Calculated properties

Task: estimate the r2SCAN+rVV10 result for hexagonal AsBaLi [P-6m2] (evaluated at temperature T = 600 K).
Answer: frequency below which heat is carried in 100 nm grains (50%) 64 cm-1 and frequency below which heat is carried in 100 nm grains (90%) 111 cm-1

Q: What does r2SCAN give for trigonal C2LaNSc2 [P-3m1] (fixed LaSc2NO2 cell)?
A: The density of states within about 0.2 eV of the Fermi level is 0.892 states/eV per atom.

Task: estimate the HISS result for Cd3ZnS2Se2 [R3m].
Answer: lowest optical phonon at the zone centre (negative if imaginary) 32.22 cm⁻¹

Q: What does PBEsol give for orthorhombic O3SrZn2 [Immm]?
A: The bulk modulus is 130 GPa.

Task: estimate the HSE06 result for triclinic Ge8SSe7 [P-1].
Answer: calculated layer band gap 2.01 eV

Task: estimate the PBEsol result for monoclinic At2Br3Cl3IRb3 [Cm].
Answer: bulk modulus 10 GPa

Q: What does r2SCAN give for tetragonal PdTa3W2 [P4/mmm]?
A: The colour CIELAB (L*) is 83, the colour CIELAB (a*) is -2, the colour CIELAB (b*) is 7 and the colour CIELAB (C*) is 7.

Task: estimate the r2SCAN+rVV10 with HSE06 band edges result for F on S's site in Cd2ZnSe2S [Cmc21].
Answer: zero phonon line (hole capture at charge -1) 1.59 eV, relaxation energy (hole capture at charge -1) 0.49 eV, mean phonon energy (hole capture at charge -1) 19 meV, lower bound on the Huang Rhys factor (hole capture at charge -1) 26.3, classical barrier to nonradiative capture (hole capture at charge -1) 0.62 eV and emission peak if radiative (hole capture at charge -1) 1.10 eV